DFT results

With r2SCAN, we obtain for HoInO3 (Pnma) (remark: 4f moments left out) a total spin moment of 0.00 μB per formula unit.

With r2SCAN+rVV10, we obtain for rhombohedral BiSr3O3I3 (R-3) a total spin moment of 0.00 μB per formula unit.

With r2SCAN+rVV10, we obtain for tetragonal Ba5Ge3O (P4/ncc) (remark: the magnetic order is undecided) a total spin moment of 1.58 μB per formula unit.

Calculations on orthorhombic Co2Eu2GeC (Immm) with r2SCAN yield a total spin moment of 0.00 μB per formula unit.

With r2SCAN, we obtain for cubic Ni13Co20Tm15 (F-43m) (remark: 4f moments left out) a total spin moment of 24.53 μB per formula unit.

With r2SCAN, we obtain for hexagonal Ga2ZnLu2O7 (P63mc) a total spin moment of 0.00 μB per formula unit.

Calculations on tetragonal BiAg3O3 (I41) with r2SCAN yield a total spin moment of 0.00 μB per formula unit.

Calculations on rhombohedral ZnCd4O5 (R-3m) with HSE06 yield a total spin moment of 0.00 μB per formula unit.

With HSEsol, we obtain for monoclinic Al31InSi16Te16 (P2) a total spin moment of 0.00 μB per formula unit.

Calculations on monoclinic Sc3TeS (P21/m) with r2SCAN yield a total spin moment of 0.00 μB per formula unit.

With r2SCAN, we obtain for rhombohedral Ni3Pt (R-3m) a total spin moment of 2.90 μB per formula unit.

With r2SCAN, we obtain for NaCa2N (P63/mmc) a total spin moment of 0.00 μB per formula unit.

Calculations on monoclinic AlTiZr4Si2N (C2/m) with r2SCAN yield a total spin moment of 0.00 μB per formula unit.

With r2SCAN, we obtain for orthorhombic BeLiN (Cmce) a total spin moment of 0.00 μB per formula unit.

Calculations on hexagonal Au6La2Si3 (P-62m) with r2SCAN yield a total spin moment of 0.00 μB per formula unit.

With r2SCAN, we obtain for cubic AgSeF6 (Fm-3m) a total spin moment of 0.00 μB per formula unit.

Calculations on TiTa2NbCo8 (R3m) with PBEsol (remark: another spin order may be lower) yield a total spin moment of 1.38 μB per formula unit.

With revTPSS, we obtain for orthorhombic AlY (Cmcm) a total spin moment of 0.00 μB per formula unit.

With r2SCAN+U, we obtain for cubic NbCrCa2O6 (Fm-3m) a total spin moment of 0.00 μB per formula unit.

Calculations on tetragonal OsRuLaGe2 (I-4m2) with r2SCAN+rVV10 yield a total spin moment of 0.00 μB per formula unit.

Calculations on monoclinic Sc2YN3 (C2/m) with r2SCAN yield a total spin moment of 0.00 μB per formula unit.

With r2SCAN, we obtain for triclinic PuCe3N6 (P-1) a total spin moment of 2.0 μB per formula unit.

With r2SCAN+rVV10, we obtain for eulytite-type Bi4Ge3O12 a total spin moment of 0.00 μB per formula unit.

With TPSS, we obtain for tetragonal Ti3SrO6 (P4/mmm) (remark: another spin order may be lower) a total spin moment of 1.92 μB per formula unit.